Simulation summary

Within Stillinger-Weber (force field), trigonal Cd2HgSe4Zn in P3m1 is found to have a shear modulus (Hill average) of 26.70 GPa, a Young's modulus (Hill average) of 69.18 GPa, an elastic constant C11 of 99.53 GPa, an elastic constant C12 of 40.57 GPa, an elastic constant C13 of 34.36 GPa and an elastic constant C33 of 91.36 GPa.